r2SCAN+rVV10 predicts that TiTe5 (Cm) has an elastic modulus c11 of 49.1 GPa, an elastic modulus c12 of 19.8 GPa, an elastic modulus c13 of 6.9 GPa, an elastic modulus c22 of 88.0 GPa, an elastic modulus c23 of 9.8 GPa and an elastic modulus c33 of 31.0 GPa.
r2SCAN + SOC gives electrons in tetragonal Ba5 O1 Sb2 Se1 (P4/mmm) (remark: The undoped crystal's own electrons and holes change the coefficient by 10 μV/K or more up to 10¹⁸ per cm³ at 900 K, and the second set's often at heavier doping and lower temperature too. Those values hang on the gap, and on giving electrons and holes the same relaxation time. r2SCAN usually makes a gap too narrow) a (S²σ/τ)_max at T = 300 K subject to abs(S) ≥ 100 μV/K of 2.6 ×10¹⁰ W/(m K² s) and a (S²σ/τ)_max at T = 600 K subject to abs(S) ≥ 100 μV/K of 7.3 ×10¹⁰ W/(m K² s).
r2SCAN predicts that Fe4Ni15Ge (P4/mmm) has a DOS(EF) of 0.60 per eV per atom.
r2SCAN+U predicts that tetragonal Cr1 F4 Pb1 (I4/mcm) has an electron effective mass m* of 0.63 m0.